{"compound": "bismuth thiophosphate (BiPS₄)", "space_group": "Ibca, #73", "system": "Fe_Bi, site 8e at 0 0.25 0.11", "method": "DFT-HSE06", "remark": "further charges may be stable", "transition level ε(3+/2+) measured from the VBM [eV]": 0.26, "transition level ε(3+/2+) measured down from the CBM [eV]": 2.02, "transition level ε(2+/-) measured from the VBM [eV]": 1.05, "transition level ε(2+/-) measured down from the CBM [eV]": 1.24}
{"compound": "cubic Ge (110) with a cubic GaAs (110) overlayer, coincidence cell 2", "method": "r²SCAN+rVV10", "work of separation [J/m2]": 1.54, "shortest nearest-neighbor distance across the interface [Å]": 2.45, "interface dipole (ID) [eV]": 0.0341}
{"compound": "La2MgNi4Ge3", "space_group": "P-4m2", "method": "DFT-r2SCAN", "reflectance (λ = 450 nm) [%]": 43, "reflectance (λ = 550 nm) [%]": 50, "reflectance (λ = 633 nm) [%]": 52, "reflectance (λ = 650 nm) [%]": 53}
{"compound": "1T-ZrS2", "space_group": "P-3m1", "system": "holes", "method": "r²SCAN + SOC", "remark": "The undoped crystal's own electrons and holes change the coefficient by 10 μV/K or more up to 10¹⁸ per cm³ at 900 K, and the second set's often at heavier doping and lower temperature too. Those values hang on the gap, and on giving electrons and holes the same relaxation time. r2SCAN usually makes a gap too narrow. HSE06 gives these bands a gap of 1.66 eV", "Seebeck coefficient (1e+18 cm⁻³ doping, 900 K) [uV/K]": 609, "Seebeck coefficient (1e+19 cm⁻³ doping, 900 K) [uV/K]": 499, "Seebeck coefficient (1e+20 cm⁻³ doping, 900 K) [uV/K]": 303, "Seebeck coefficient (1e+21 cm⁻³ doping, 900 K) [uV/K]": 134}
{"compound": "Zn₆VO₁₆P₃", "space_group": "P1, #1", "method": "DFT-r2SCAN", "second-order elastic constant C45 [GPa]": -0.5, "second-order elastic constant C46 [GPa]": -0.4, "second-order elastic constant C56 [GPa]": -7.4}
{"compound": "Fe₅P₆TeO₂₄", "space_group": "P1, #1", "method": "r²SCAN+U shifted to the HSE06 gap", "static index of refraction (electronic only)": 1.95, "optical permittivity ε_opt": 3.81, "refractive index n (λ = 589 nm)": 2.15, "static electronic birefringence": 0.090, "birefringence (λ = 589 nm)": 0.198, "threshold energy for direct absorption of 1 per micrometer [eV]": 0.99}
{"compound": "Mn₄EuNdGe₄", "space_group": "P4/mmm, #123", "method": "DFT-r2SCAN", "formation energy per atom [eV atom⁻¹]": -0.6}
{"compound": "RbKAsH", "space_group": "Cm", "method": "r²SCAN+rVV10", "conduction-band effective mass [m_0]": 0.31}
{"compound": "ordered Zr₁.₅Ti₀.₅Bi", "space_group": "Immm, #71", "system": "(011) surface, Zr-terminated, with Zr and Zr beneath", "method": "DFT-r2SCAN", "work function [eV]": 3.6}
{"compound": "ZnCu₂Ni", "space_group": "C2/m, #12", "method": "DFT-r2SCAN", "Ni-3d N(EF) per eV per Ni atom": 0.55, "Cu-3d N(EF) per eV per Cu atom": 0.095, "Zn-3d N(EF) per eV per Zn atom": 0.010}
{"compound": "In₈Ba₈O₁₉", "space_group": "Cm, #8", "system": "(010) surface, terminated by 3 Ba, with 4 O beneath, from the bulk band edges", "method": "DFT-r2SCAN", "surface electron affinity [eV]": 0.7}
{"compound": "C₉H₇N₃OS", "space_group": "P1̄, #2", "method": "DFT (LDA)", "remark": "doubtful: it includes the strain energy of another functional's geometry", "formation energy per atom [eV atom⁻¹]": -0.2}